Computed values

When La₄Y₂₆HgN₃₀ (Pmmm) is calculated with r²SCAN, the unit-cell volume (61 atoms) is 977.8 Å³.
We ran MS1 on YTaB4 (P6/mmm) and found that its unit-cell volume is 61.67 Å³ and its number of formula units Z is 1.
We ran LDA on Y₃CuAl₅ (P6̄2m) and found that its unit-cell volume is 173.3 Å³ and its number of formula units Z is 1.
We ran PET-MAD-S 1.6 (machine-learned potential) on Y₂ZnAl (Amm2) and found that its unit-cell volume (Z = 2) is 194.7 Å³.
We ran HSE on Ba3PSb (Pmmn) and found that its unit-cell volume (Z = 2) is 400.0 Å³.
When MnFe2MgN (P4/mmm) is calculated with r²SCAN, the unit-cell volume (5 atoms) is 60.35 Å³.
When Ti₇CoCu₈ (Pmm2) is calculated with MACE-MPA-0 (machine-learned potential), the unit-cell volume (Z = 1) is 225.0 Å³.
We ran GGA-PBEsol on Ga₂AlP₂As (Cm) and found that its unit-cell volume is 504.7 Å³, its number of atoms in the cell is 24 and its volume per atom is 21.03 Å³.
We ran r²SCAN+rVV10 on Ga₂TeS₂ (I4₁md) and found that its unit-cell volume is 508.6 Å³, its number of formula units Z is 4 and its volume per atom is 25.43 Å³.
We ran r²SCAN on Cu₁₅Zn₄In (P4/mmm) and found that its unit-cell volume (20 atoms) is 245.8 Å³.
When BaNi₃As₂ (C2/m) is calculated with r²SCAN, the unit-cell volume (Z = 4) is 431.3 Å³ and the volume per atom is 17.97 Å³.
When AcSCl (F4̄3m) is calculated with r²SCAN+D4, the unit-cell volume is 348.3 Å³ and the number of atoms in the cell is 12.
We ran vdW-DF-cx on Cd2Zn2S3Se (Cm) and found that its unit-cell volume is 373.7 Å³, its number of atoms in the cell is 16 and its volume per atom is 23.36 Å³.
When Al₂NP (R3m) is calculated with r²SCAN, the unit-cell volume (hexagonal axes) is 180.3 Å³ and the number of atoms in the cell is 12.
We ran HSE on LuB2C2 (I4/mcm) and found that its unit-cell volume is 194.6 Å³ and its number of formula units Z is 4.
When K8Li8Pb7SiF48 (P312) is calculated with PBE0, the unit-cell volume is 1181 Å³ and the number of formula units Z is 1.
We ran GGA-PBEsol on La₃Ag₃Si₂Ge (P6̄) and found that its unit-cell volume (Z = 1) is 198.4 Å³ and its volume per atom is 22.04 Å³.
We ran r²SCAN on Mg₂ZrO₃ (P6₃/mmc) and found that its unit-cell volume (12 atoms) is 123.5 Å³.
When Hf₂GeSiO₈ (R3m) is calculated with GGA-PBE, the unit-cell volume (hexagonal axes) is 881.1 Å³, the number of atoms in the cell is 36 and the volume per atom is 24.47 Å³.
We ran GGA-PBE on HfNiGe₂Si₂ (F222) and found that its unit-cell volume (Z = 4) is 378.3 Å³ and its volume per atom is 15.76 Å³.
When cadmium hafnate (R3̄) is calculated with GGA-PBEsol, the unit-cell volume (hexagonal axes) is 390.1 Å³ and the number of formula units Z is 6.
When GaB4P4Sb (Imm2) is calculated with PET-MAD-S 1.6 (machine-learned potential), the unit-cell volume is 286.4 Å³ and the number of atoms in the cell is 20.
When AgSrF₄ (I4/mcm) is calculated with GGA-PBE, the unit-cell volume (Z = 4) is 387.8 Å³ and the volume per atom is 16.16 Å³.
We ran LDA on K₂NaZnF₆ (Fm3̄m) and found that its unit-cell volume is 526.9 Å³, its number of atoms in the cell is 40 and its volume per atom is 13.17 Å³.
We ran GGA-PBEsol on Cd₆S₅Te (P1) and found that its unit-cell volume (Z = 1) is 314.9 Å³.
We ran r²SCAN on InGaAs₂ (P3m1) and found that its unit-cell volume (8 atoms) is 205.0 Å³ and its volume per atom is 25.63 Å³.
When CuAlCr₂Se₆ (R3) is calculated with SevenNet-0 (machine-learned potential), the unit-cell volume (hexagonal axes, 30 atoms) is 620.1 Å³ and the volume per atom is 20.67 Å³.
When TiPd₇ (I4/mmm) is calculated with vdW-DF2, the unit-cell volume (Z = 2) is 267.6 Å³.
We ran CHGNet 0.3.0 (machine-learned potential) on InGaCuO4 (R3m) and found that its unit-cell volume (hexagonal axes) is 251.8 Å³ and its number of formula units Z is 3.
We ran r²SCAN+D3 on C15 LuRh₂ and found that its unit-cell volume is 402.0 Å³, its number of formula units Z is 8 and its volume per atom is 16.75 Å³.
When sylvite (muriate of potash) is calculated with GGA-PBEsol, the unit-cell volume is 244.0 Å³ and the number of atoms in the cell is 8.
When VAu₃ (P4/nmm) is calculated with HISS, the unit-cell volume (Z = 2) is 131.8 Å³.